DFT results

ZrHf₃As₂P₂ (space group #156)
functional: r²SCAN
reflectance (450 nm): 44 %
reflectance (550 nm): 47 %
reflectance (633 nm): 48 %
reflectance (650 nm): 49 %

Zn₂HgRb₂GeTe₆ (space group #4), (100) face
functional: r2SCAN+rVV10
surface ionization energy: 4.21 eV